HSE06 hybrid DFT run on SrMg2F6 (strontium magnesium fluoride) (space group P-31m), temperature: 300 finished: c-axis κl at T = 300 K obtained by solving the BTE at the HSE06 level = 4.46 W/(m K)
r2SCAN meta-GGA run on Nb5GaAs2 (niobium gallium arsenide) (space group I4/mcm) finished: calculated band-gap energy = 0.00 eV
r2SCAN + spin-orbit coupling run on Ni8Pd (space group I4/mmm) finished: magnetocrystalline anisotropy K = 0.099 MJ/m³, magnetic hardness parameter √(K/(μ₀M_s²)) = 0.49, theoretical (BH)_max = 104 kJ/m³, magnetization due to electron spin = 0.72 T
r2SCAN+rVV10 shifted to the HSE06 gap run on C11H16Cl2HgN4 (space group P-1) finished: photon energy at which the direct absorption coefficient reaches 1 μm⁻¹ = 4.83 eV, calculated absorption onset relative to the band gap = 0.08 eV, photon energy at which the direct absorption coefficient reaches 10 μm⁻¹ = 5.46 eV, optical absorption coefficient for vertical transitions at a wavelength of 589 nm = 0.00 per μm, ideal PCE at 0.5 μm absorber thickness (direct transitions only) = 0.0 %